With r²SCAN, we obtain for Ni4HfAs2 [P42/mnm, tetragonal] a Drude plasma frequency of 3.39 eV, a Fermi velocity vF (rms) of 2.55 ×10⁵ m/s, a ρ0λ product of 12.3 ×10⁻¹⁶ Ω m², a minimum plasma frequency of 3.09 eV, a highest plasma frequency ωp in any direction of 3.93 eV and an electrical resistivity times electron mean free path (ρ·λ) for transport along the best axis of 9.34 ×10⁻¹⁶ Ω m².
Calculations on In5I5Br [C2/m, monoclinic] with r2SCAN+rVV10 yield a Drude plasma frequency of 2.15 eV, a Fermi velocity vF (rms) of 5.21 ×10⁵ m/s, a ρ0λ product of 56.7 ×10⁻¹⁶ Ω m², a minimum plasma frequency of 1.07 eV, a highest plasma frequency ωp in any direction of 3.21 eV and an electrical resistivity times electron mean free path (ρ·λ) for transport along the best axis of 26.0 ×10⁻¹⁶ Ω m².
With r²SCAN, we obtain for Zn4CuNi2 [I4/mmm, tetragonal] a Drude plasma frequency of 5.57 eV, a Fermi velocity vF (rms) of 6.78 ×10⁵ m/s, a ρ0λ product of 11.4 ×10⁻¹⁶ Ω m², a minimum plasma frequency of 4.26 eV, a highest plasma frequency ωp in any direction of 6.12 eV and an electrical resistivity times electron mean free path (ρ·λ) for transport along the best axis of 9.78 ×10⁻¹⁶ Ω m².
Calculations on SnRhLa4 [P21/m, monoclinic] with r²SCAN yield a Drude plasma frequency of 1.39 eV, a Fermi velocity vF (rms) of 1.94 ×10⁵ m/s, a ρ0λ product of 54.1 ×10⁻¹⁶ Ω m², a minimum plasma frequency of 1.27 eV, a highest plasma frequency ωp in any direction of 1.55 eV and an electrical resistivity times electron mean free path (ρ·λ) for transport along the best axis of 47.4 ×10⁻¹⁶ Ω m².
Calculations on Rh5NiS8 [F-43m, cubic] with r²SCAN yield a Drude plasma frequency of 2.65 eV, a Fermi velocity vF (rms) of 2.65 ×10⁵ m/s and a ρ0λ product of 21.5 ×10⁻¹⁶ Ω m².
Calculations on Hf3Ti2Cu3 [Immm] with r²SCAN yield a Drude plasma frequency of 2.30 eV, a Fermi velocity vF (rms) of 1.88 ×10⁵ m/s, a ρ0λ product of 19.5 ×10⁻¹⁶ Ω m², a minimum plasma frequency of 2.02 eV, a highest plasma frequency ωp in any direction of 2.57 eV and an electrical resistivity times electron mean free path (ρ·λ) for transport along the best axis of 17.0 ×10⁻¹⁶ Ω m².
With r²SCAN, we obtain for Zn2Ir5GeB2 [P4/mbm, tetragonal] a Drude plasma frequency of 3.68 eV, a Fermi velocity vF (rms) of 7.34 ×10⁵ m/s, a ρ0λ product of 28.2 ×10⁻¹⁶ Ω m², a minimum plasma frequency of 2.98 eV, a highest plasma frequency ωp in any direction of 4.78 eV and an electrical resistivity times electron mean free path (ρ·λ) for transport along the best axis of 17.6 ×10⁻¹⁶ Ω m².
With r²SCAN, we obtain for Ir5Mn [Cm, monoclinic] a Drude plasma frequency of 3.55 eV, a Fermi velocity vF (rms) of 2.67 ×10⁵ m/s, a ρ0λ product of 11.7 ×10⁻¹⁶ Ω m², a minimum plasma frequency of 2.62 eV, a highest plasma frequency ωp in any direction of 4.61 eV and an electrical resistivity times electron mean free path (ρ·λ) for transport along the best axis of 7.88 ×10⁻¹⁶ Ω m².
Calculations on Co4Ca3As4 [I-43m, cubic] with r²SCAN yield a Drude plasma frequency of 2.16 eV, a Fermi velocity vF (rms) of 3.09 ×10⁵ m/s and a ρ0λ product of 33.0 ×10⁻¹⁶ Ω m².
With r²SCAN, we obtain for Zn3Rh2NiMg3 [P-62m, hexagonal] a Drude plasma frequency of 5.21 eV, a Fermi velocity vF (rms) of 6.54 ×10⁵ m/s, a ρ0λ product of 13.1 ×10⁻¹⁶ Ω m², a minimum plasma frequency of 4.25 eV, a highest plasma frequency ωp in any direction of 5.63 eV and an electrical resistivity times electron mean free path (ρ·λ) for transport along the best axis of 11.5 ×10⁻¹⁶ Ω m².
With r²SCAN, we obtain for Y6IrS4 [Cmcm] a Drude plasma frequency of 2.35 eV, a Fermi velocity vF (rms) of 3.44 ×10⁵ m/s, a ρ0λ product of 33.4 ×10⁻¹⁶ Ω m², a minimum plasma frequency of 1.84 eV, a highest plasma frequency ωp in any direction of 2.74 eV and an electrical resistivity times electron mean free path (ρ·λ) for transport along the best axis of 26.6 ×10⁻¹⁶ Ω m².
Calculations on GaZnMo4C2 [P-6m2, hexagonal] with r²SCAN yield a Drude plasma frequency of 4.55 eV, a Fermi velocity vF (rms) of 4.80 ×10⁵ m/s, a ρ0λ product of 11.9 ×10⁻¹⁶ Ω m², a minimum plasma frequency of 2.33 eV, a highest plasma frequency ωp in any direction of 5.33 eV and an electrical resistivity times electron mean free path (ρ·λ) for transport along the best axis of 8.95 ×10⁻¹⁶ Ω m².
With r²SCAN, we obtain for FeNi5Sb [P4/mmm] a Drude plasma frequency of 2.43 eV, a Fermi velocity vF (rms) of 2.25 ×10⁵ m/s, a ρ0λ product of 22.4 ×10⁻¹⁶ Ω m², a minimum plasma frequency of 1.85 eV, a highest plasma frequency ωp in any direction of 2.68 eV and an electrical resistivity times electron mean free path (ρ·λ) for transport along the best axis of 18.3 ×10⁻¹⁶ Ω m².
Calculations on Ga7Ag5Ba [Imm2, orthorhombic] with r²SCAN yield a Drude plasma frequency of 4.47 eV, a Fermi velocity vF (rms) of 7.66 ×10⁵ m/s, a ρ0λ product of 19.8 ×10⁻¹⁶ Ω m², a minimum plasma frequency of 3.95 eV, a highest plasma frequency ωp in any direction of 5.01 eV and an electrical resistivity times electron mean free path (ρ·λ) for transport along the best axis of 16.5 ×10⁻¹⁶ Ω m².
Calculations on CoEuSiN [P4/nmm, tetragonal] with r²SCAN yield a Drude plasma frequency of 1.84 eV, a Fermi velocity vF (rms) of 1.62 ×10⁵ m/s, a ρ0λ product of 27.2 ×10⁻¹⁶ Ω m², a minimum plasma frequency of 1.22 eV, a highest plasma frequency ωp in any direction of 2.08 eV and an electrical resistivity times electron mean free path (ρ·λ) for transport along the best axis of 20.6 ×10⁻¹⁶ Ω m².
Calculations on Pd3TiHf2 [Cmmm, orthorhombic] with r²SCAN yield a Drude plasma frequency of 4.40 eV, a Fermi velocity vF (rms) of 4.27 ×10⁵ m/s, a ρ0λ product of 11.5 ×10⁻¹⁶ Ω m², a minimum plasma frequency of 4.08 eV, a highest plasma frequency ωp in any direction of 4.70 eV and an electrical resistivity times electron mean free path (ρ·λ) for transport along the best axis of 10.6 ×10⁻¹⁶ Ω m².
Calculations on Hf5ScN6 [C2/m, monoclinic] with r²SCAN yield a Drude plasma frequency of 7.33 eV, a Fermi velocity vF (rms) of 9.31 ×10⁵ m/s, a ρ0λ product of 8.98 ×10⁻¹⁶ Ω m², a minimum plasma frequency of 6.86 eV, a highest plasma frequency ωp in any direction of 7.78 eV and an electrical resistivity times electron mean free path (ρ·λ) for transport along the best axis of 8.09 ×10⁻¹⁶ Ω m².
Calculations on Sc5HfPd4 [P4/mmm] with r²SCAN yield a Drude plasma frequency of 4.56 eV, a Fermi velocity vF (rms) of 4.68 ×10⁵ m/s, a ρ0λ product of 11.9 ×10⁻¹⁶ Ω m², a minimum plasma frequency of 2.60 eV, a highest plasma frequency ωp in any direction of 5.27 eV and an electrical resistivity times electron mean free path (ρ·λ) for transport along the best axis of 9.31 ×10⁻¹⁶ Ω m².
Calculations on ZrTiRh2 [P4/mmm] with r²SCAN yield a Drude plasma frequency of 4.68 eV, a Fermi velocity vF (rms) of 3.86 ×10⁵ m/s, a ρ0λ product of 10.1 ×10⁻¹⁶ Ω m², a minimum plasma frequency of 4.59 eV, a highest plasma frequency ωp in any direction of 4.72 eV and an electrical resistivity times electron mean free path (ρ·λ) for transport along the best axis of 9.38 ×10⁻¹⁶ Ω m².
Calculations on GaAu2Pd3 [Cmmm, orthorhombic] with r²SCAN yield a Drude plasma frequency of 4.98 eV, a Fermi velocity vF (rms) of 7.99 ×10⁵ m/s, a ρ0λ product of 16.9 ×10⁻¹⁶ Ω m², a minimum plasma frequency of 3.77 eV, a highest plasma frequency ωp in any direction of 5.79 eV and an electrical resistivity times electron mean free path (ρ·λ) for transport along the best axis of 13.6 ×10⁻¹⁶ Ω m².
Calculations on CuPd2Zr2 [P4/mbm, tetragonal] with r²SCAN yield a Drude plasma frequency of 3.85 eV, a Fermi velocity vF (rms) of 3.78 ×10⁵ m/s, a ρ0λ product of 13.3 ×10⁻¹⁶ Ω m², a minimum plasma frequency of 3.58 eV, a highest plasma frequency ωp in any direction of 4.33 eV and an electrical resistivity times electron mean free path (ρ·λ) for transport along the best axis of 12.0 ×10⁻¹⁶ Ω m².
With r²SCAN, we obtain for MoTaCe2N6 [P21/c, monoclinic] a Drude plasma frequency of 2.33 eV, a Fermi velocity vF (rms) of 2.52 ×10⁵ m/s, a ρ0λ product of 24.4 ×10⁻¹⁶ Ω m², a minimum plasma frequency of 2.13 eV, a highest plasma frequency ωp in any direction of 2.46 eV and an electrical resistivity times electron mean free path (ρ·λ) for transport along the best axis of 22.7 ×10⁻¹⁶ Ω m².
With r²SCAN, we obtain for AgNi9Fe2 [P4/mmm, tetragonal] a Drude plasma frequency of 6.12 eV, a Fermi velocity vF (rms) of 5.01 ×10⁵ m/s, a ρ0λ product of 8.89 ×10⁻¹⁶ Ω m², a minimum plasma frequency of 5.81 eV, a highest plasma frequency ωp in any direction of 6.26 eV and an electrical resistivity times electron mean free path (ρ·λ) for transport along the best axis of 7.89 ×10⁻¹⁶ Ω m².
Calculations on MgW4O12 [P-42m] with r2SCAN+U yield a Drude plasma frequency of 2.84 eV, a Fermi velocity vF (rms) of 5.41 ×10⁵ m/s, a ρ0λ product of 34.3 ×10⁻¹⁶ Ω m², a minimum plasma frequency of 0.47 eV, a highest plasma frequency ωp in any direction of 3.46 eV and an electrical resistivity times electron mean free path (ρ·λ) for transport along the best axis of 23.1 ×10⁻¹⁶ Ω m².